r²SCAN gives ilmenite TiFeO3 [R-3] a unit cell volume (hexagonal axes) of 307.9 Å³, a number of atoms in the cell of 30 and a volume per atom of 10.26 Å³.
rVV10 gives NiAsTe [P3m1] a volume of the unit cell of 63.10 Å³ and a number of formula units Z of 1.
vdW-DF-cx gives C14 zirconium dialuminide [P6_3/mmc] a unit cell volume of 209.7 Å³ and a number of atoms in the cell of 12.
PBEsol predicts that CsHgF [P4/nmm] has a unit-cell volume of 168.3 Å³ and a number of formula units Z of 2.
PBEsol gives Tl2CdSnTe4 [I-42m] a unit cell volume of 500.3 Å³, a number of formula units Z of 2 and a volume per atom of 31.27 Å³.
r2SCAN+rVV10 gives ScSeBr [Pmmn] a volume of the conventional unit cell of 160.0 Å³ and a number of formula units Z of 2.
r2SCAN+rVV10 gives Gd2Mn2I [Cmcm] a cell volume V of 510.8 Å³, a number of atoms in the cell of 20 and a volume per atom of 25.54 Å³.
SevenNet-0 (machine-learned potential) gives CsRbSnBr4Cl2 [I-4m2] a volume of the conventional unit cell (Z = 2) of 658.1 Å³.
PBEsol predicts that wurtzite InN [P63mc] has a unit cell volume of 61.91 Å³, a number of formula units Z of 2 and a volume per atom of 15.48 Å³.
r2SCAN+rVV10 predicts that Hg2ZnS3 [P4_2/mmc] has a volume of the conventional unit cell of 281.4 Å³ and a number of atoms in the cell of 12.
PBE+U predicts that BaEu2Cu4Si16 [I4/mmm] has a unit-cell volume of 827.5 Å³ and a number of formula units Z of 2.
LDA gives TaMnFeSn [F-43m] a volume of the conventional unit cell of 217.3 Å³ and a number of atoms in the cell of 16.